Computed values

Al3B3Sb4As2 [P3m1, no. 156], (0001) in-plane biaxial strain of -2.4% / DFT (LDA) / calculated energy gap: 0.00 eV
P6_3/mmc Be(0001)/Pmc2_1 ScAlN2(010) [wurtzite (10-10)] / r²SCAN+rVV10 (remark: this method failed a lab check: work of separation) / separation work: 2.30 J/m²
Cs3Ho2Br9 [R-3c, no. 167] / r²SCAN+rVV10 / modulus of elasticity in shear: 8.1 GPa / Young's modulus: 20.8 GPa / Poisson's ratio: 0.29 / ρ: 4.81 g/cm³ / hydrostatic bulk modulus: 16.3 GPa / universal elastic anisotropy (AU): 0.51
Al4N3P [P3m1, no. 156], external pressure of 12 GPa / MACE-MPA-0 (machine-learned potential) / lowest q = 0 optical phonon frequency ν_opt (minus sign if imaginary): 86.44 cm^-1
La2HfRh4Si3 [P-4m2], on the lattice of La2HfRh4Ge3 / DFT-r2SCAN / mean density of states in a window of roughly ±0.2 eV centred on EF: 0.490 states/eV per atom
VWMnCo9 [R3m, no. 160] / DFT-r2SCAN / magnetic moment at the V site: -1.51 μ_B / magnetic moment at the W site: -0.37 μ_B / magnetic moment at the Mn site: 3.47 μ_B
Li3SmBi2 [P-3m1] / DFT-r2SCAN / imaginary part of the interband dielectric function at 0.5 eV: 0.26 / imaginary part of the interband dielectric function at 0.75 eV: 0.06 / imaginary part of the interband dielectric function at 1 eV: 2.3 / imaginary part of the interband dielectric function at 1.25 eV: 7.6 / imaginary part of the interband dielectric function at 1.5 eV: 17 / imaginary part of the interband dielectric function at 2 eV: 15
HfTiAu6 [Pmm2] / DFT-r2SCAN / single-crystal elastic constant C44: 66.3 GPa / single-crystal elastic constant C55: 45.2 GPa / single-crystal elastic constant C66: 41.3 GPa
CoBi3 [P2_1/c, no. 14] / r²SCAN+rVV10 / N_3d(EF) of Co in states/(eV·Co atom): 0.74 / N_6s(EF) of Bi in states/(eV·Bi atom): 0.023 / N_6p(EF) of Bi in states/(eV·Bi atom): 0.31
K2MgGeO4 [Pca2_1, no. 29] / DFT-HSE06 / heat of formation: -2.06 eV per atom
Sr4Bi2S [Cmce, no. 64], hole carriers / HSE06 with spin–orbit coupling / 600 K Seebeck coefficient when doped to 1e+18 carriers per cubic centimeter: 486 μV K⁻¹ / 600 K Seebeck coefficient when doped to 1e+19 carriers per cubic centimeter: 299 μV K⁻¹ / 600 K Seebeck coefficient when doped to 1e+20 carriers per cubic centimeter: 155 μV K⁻¹ / 600 K Seebeck coefficient when doped to 1e+21 carriers per cubic centimeter: 53 μV K⁻¹
CsVOF3 [Pbam, no. 55] / r²SCAN+U and HSE06 / maximum polar-mode LO frequency ωLO: 1045 cm^-1